When rhombohedral MgCa<sub>3</sub>C<sub>4</sub>N<sub>8</sub> [R-3m, no. 166] is calculated with DFT (PBEsol), the volume is 13.4 Å³/atom.
When La6Fe2Zn [Immm] is calculated with r2SCAN meta-GGA, the formation energy is 0.02 eV/atom.
When hexagonal PtTiSi [P-62m, no. 189] is calculated with rev-vdW-DF2, the volume is 14.9 Å³/atom.
We ran r2SCAN meta-GGA on triclinic ZnAg<sub>2</sub>CaF<sub>8</sub> [P-1, no. 2] and found that its mean phonon frequency (Ag) is 150 cm-1, its mean phonon frequency (Ca) is 220 cm-1, its mean phonon frequency (Zn) is 184 cm-1 and its mean phonon frequency (F) is 257 cm-1.
When holes in the valence band of tetragonal SnSrP [P4/nmm, no. 129] is calculated with r2SCAN with spin–orbit coupling (remark: The undoped crystal's own electrons and holes change the coefficient by 10 μV/K or more up to 10²¹ per cm³ at 300 K, up to 10²¹ at 600 K and up to 10²¹ at 900 K, and the second set's often at heavier doping and lower temperature too. Those values, of which some even have their sign reversed, hang on the overlap, and on giving electrons and holes the same relaxation time. r2SCAN can close a real gap. HSE06 gives these bands no gap), the Seebeck coefficient at 900 K (doping 1e+21 per cm³) is -14 μV/K.
When orthorhombic CaGaO<sub>4</sub>B [Ccc2, no. 37] is calculated with HSE06 hybrid DFT, the electronic permittivity is 2.61, the refractive index is 1.61, the birefringence is 0.060, the reflectance below the gap is 0.055 and the electronic polarisability is 7.82 Å³ per formula unit.
When CsCl-type caesium bromide [Pm-3m, no. 221] is calculated with RPBE, the formation energy is -1.73 eV/atom. In experiments on it, the formation enthalpy is -94.3 kcal/mol, or -2.04 eV/atom (CsCl type, 298 K).
We ran r2SCAN meta-GGA on orthorhombic PdGeS [Pca2<sub>1</sub>, no. 29] (300 K) and found that its median free path (heat carriers) is 120 nm, its median speed (heat carriers) is 2.7 km/s and its median lifetime (heat carriers) is 34 ps.
We ran r2SCAN meta-GGA on the (10-1) surface of Sr3MoO6 [P21/c] (ending in O over O, O and Sr) and found that its outer atoms move out from slab middle (O) is -0.32 Å.
We ran vdW-DF3-opt1 on In<sub>Bi</sub><sup>0</sup> in trigonal BiCuAuIn [P3m1, no. 156] (36 atoms per supercell, pure elements as reference) (remark: doubtful: it includes the strain energy of another functional's geometry) and found that its formation energy is -0.27 eV.
When monoclinic UCs<sub>2</sub>I<sub>5</sub>Br [Cm, no. 8] is calculated with r2SCAN+U, the distance to the next valence band of its spin is 0.00 eV.
When triclinic Y<sub>13</sub>Gd<sub>3</sub>O<sub>24</sub> [P1, no. 1] is calculated with r2SCAN meta-GGA, the energy above hull is 1 meV/atom, the cohesive energy is 7.19 eV/atom and the density is 5.54 g/cm³.